Sc3PdAl3Si2 (space group P-62m); r2SCAN; interband ε2 (3 eV): 15; interband ε2 (5 eV): 9.2
Sc8P3NS4 (space group R-3m); r2SCAN; field gradient Vzz (P): -0.29 ×10²¹ V/m²; field gradient's asymmetry (P): 0.83; field gradient Vzz (N): 0.40 ×10²¹ V/m²; field gradient's asymmetry (N): 0.00; quadrupole coupling size (N): 0.196 MHz; highest NQR line (N): 0.147 MHz
NaHgPS4 (space group I-4); r2SCAN+rVV10; energy above hull: 44 meV/atom; cohesive energy: 3.06 eV/atom; density: 3.47 g/cm³; formation energy with spin-orbit coupling: -0.532 eV/atom
Gd2W3O12 (space group P2_13); r2SCAN, with HSE06's ε∞; highest vibration at Γ, with the longitudinal shift: 1010 cm⁻¹; width of negative permittivity between 770 and 1250 cm⁻¹: 128 cm⁻¹
Y2CoRhAl (space group Imm2); r2SCAN with spin–orbit coupling; orbital moments (spins along b, Co): 0.056 μB; orbital moments (spins along b, Rh): 0.007 μB
Ag6Si2O7 (space group C2/m); r2SCAN shifted to the HSE06 gap; refractive index at long wavelengths: 2.10; electronic permittivity: 4.40; refractive index at 589 nm: 2.24; birefringence at long wavelengths: 0.030; birefringence at 589 nm: 0.077; onset of direct absorption at 1 per μm: 1.98 eV
Ti2C (space group P4_2/mnm); r2SCAN; computed band gap: 0.00 eV
Cu2AsF (space group P-1); r2SCAN+rVV10; density: 6.37 g/cm³; energy above competing phases: 43 meV/atom; cohesive energy: 3.77 eV/atom; states at Fermi level: 0.22 per eV per atom
AlAs0.754P0.246 (space group F-43m), random mixed crystal; r2SCAN; mixing energy: 3.8 meV/atom; interaction parameter: 0.041 eV per shared site; density: 3.39 g/cm³; volume above Vegard's law: -0.1 %
Sc2Au2SnGe (space group P-4m2); PBEsol; highest zone-centre vibration of the computed cell: 257.7 cm⁻¹; energy of mixing from ScAuSn and ScAuGe in the F-43m structure: 13.25 meV/atom
Cu2GaAlSe2S2 (space group C2); HSE06 (remark: with a line 97% as strong at 403 cm⁻¹); frequency of the strongest infrared line in HSE06: 421 cm⁻¹
BiMoN3 (space group Cmcm); r2SCAN+SOC; mean electron mass: 0.37 m_e
Cs3BeF5 (space group I4/mcm); r2SCAN; hole mass (in the ab plane): 2.3 m_e; hole mass (along c): 4.0 m_e
orthorhombic-I HfO2 (space group Pbca), oxygen vacancy, 8c lattice site at (0.0, 0.02, 0.74) in reduced coordinates; DD-RSH-CAM (remark: further charges may be stable); transition level above valence band (-1/-2): 6.42 eV; transition level below conduction band (-1/-2): 0.57 eV
Nb36IrSi23 (space group Pmm2), (011) surface plane; r2SCAN; surface energy: 2.21 J/m2
Ti6GaN (space group R-3); rSCAN; density of states within about 0.2 eV of the Fermi level: 0.842 states/eV per atom
alpha-Bi2Ti4O11; r2SCAN; mean on site force constant (Bi): 190 N/m; mean on site force constant (Ti): 338 N/m; mean on site force constant (O): 195 N/m
Zn2SnGeN4 (space group Pmn2_1); r2SCAN; electrons per atom (filled shells, Ge 4s): 0.9; band centre from the valence band top (filled shells, Ge 4s): -10.85 eV; electrons per atom (filled shells, Ge 4p): 1.2; band centre from the valence band top (filled shells, Ge 4p): -4.52 eV; electrons per atom (filled shells, N 2p): 4.5; band centre from the valence band top (filled shells, N 2p): -3.22 eV
Na5Ni9O16 (space group P2/m); r2SCAN; net moment: 0.17 μB/atom
SrAgAu2Ga (space group I-4m2); r2SCAN; shear modulus: 10.2 GPa; Young's modulus: 29.3 GPa; Poisson ratio: 0.43; density: 9.79 g/cm³; hydrostatic bulk modulus: 71.3 GPa; universal anisotropy index: 0.68
SrC2O4·H2O (space group P-1); r2SCAN; mean electron mass: 4.30 m_e
GaGeTe (space group R-3m), (0001) surface plane, top layer Te, then Ga, from the bulk band edges; r2SCAN+rVV10; surface ionization energy: 4.53 eV
W2Ni3Pt4 (space group C2/m); r2SCAN; elastic constant (C11): 436 GPa; elastic constant (C12): 239 GPa; elastic constant (C13): 181 GPa; elastic constant (C22): 390 GPa; elastic constant (C23): 235 GPa; elastic constant (C33): 438 GPa
SrFeGe (space group P4/nmm); r2SCAN; field gradient Vzz (Ge): 2.09 ×10²¹ V/m²; field gradient's asymmetry (Ge): 0.03; quadrupole coupling size (Ge): 9.88 MHz; highest NQR line (Ge): 1.65 MHz